Calculated properties

CaLaCrMoO6 [Pc] by r²SCAN => magnetic Curie temperature 315 K, magnetic ordering temperature in the mean-field approximation 432 K, Weiss temperature -356 K, magnon bandwidth 131 meV, spin-wave stiffness coefficient 1240 meV Å², A<sub>ex</sub> 4.1 pJ/m
ScCo4Sn6 [I-42m] by r²SCAN => magnetic Curie temperature 51 K, magnetic ordering temperature in the mean-field approximation 65 K, Weiss temperature 65 K, magnon bandwidth 125 meV